Calculated properties

When Ba1 Mg1 Mo2 O8 (P-3m1) is calculated with r2SCAN, the Vzz(Ba) is -19.9 ×10²¹ V/m², the ηQ(Ba) is 0.00, the Ba quadrupolar coupling constant CQ (absolute value) is 114 MHz, the Ba NQR frequency ν_NQR (highest line) is 56.9 MHz, the Vzz(Mg) is -0.46 ×10²¹ V/m² and the ηQ(Mg) is 0.00.
When Ge1 K4 P4 Si1 (I222) (uniaxially strained by +2% along [001]) is calculated with r2SCAN, the static relative permittivity is 9.5.
When Ni2BeZn (P4/mmm) is calculated with r2SCAN, the net spin moment is 0.00 μ_B/atom.
When Fe1 Ho1 O6 Te1 (P-31c) is calculated with r2SCAN+U (remark: 4f levels left out), the distance to the convex hull is 3 meV per atom, the mass per unit volume is 6.65 g cm⁻³, the total mag. moment w/o 4f contribution is 0.00 μB per formula unit and the formation enthalpy with spin-orbit coupling is -2.202 eV per atom.
When SiTeS (Pbcm) (temperature: 300) is calculated with r2SCAN+rVV10, the r2SCAN Boltzmann-transport lattice thermal conductivity κl along the best-conducting direction at 300 K is 7.72 W m⁻¹ K⁻¹, the mean κ_lat at 300 K with no phonon–isotope scattering (r2SCAN phonon BTE) is 3.07 W m⁻¹ K⁻¹, the r2SCAN BTE 4ph share of heat-carrying phonon scattering at T = 300 K is 23.0 %, the Λ50 at 300 K (phonon BTE, r2SCAN) is 16.3 nm, the κL along a at 300 K (BTE, r2SCAN) is 0.61 W m⁻¹ K⁻¹ and the b-axis κl at T = 300 K obtained by solving the BTE with the r²SCAN functional is 0.65 W m⁻¹ K⁻¹.
When N5 O1 Zr6 (C2/m) is calculated with r2SCAN, the elastic modulus c11 is 418 GPa, the elastic modulus c12 is 150 GPa, the elastic modulus c13 is 175 GPa, the elastic modulus c22 is 416 GPa, the elastic modulus c23 is 179 GPa and the elastic modulus c33 is 393 GPa.
When O7 Se1 Te2 (Pmn21) (orbitals: O Se Te) is calculated with r2SCAN+D3, the exfoliation energy (E_exf) is 41.2 meV/Å², the O s contribution to the monolayer valence band maximum is 0.00 %, the O p-orbital character of the VBM in the freestanding monolayer is 71 %, the Se s contribution to the monolayer valence band maximum is 0.00 %, the Se p-orbital character of the VBM in the freestanding monolayer is 0.00 % and the Te s contribution to the monolayer valence band maximum is 13 %.
We ran r2SCAN+rVV10 on Tl3PmHo2Se6 (C2/m) (remark: 4f levels left out) and found that its calculated min. direct gap is 1.85 eV, its calculated band gap with SOC is 1.37 eV and its calculated lowest direct energy gap with spin–orbit effects is 1.67 eV.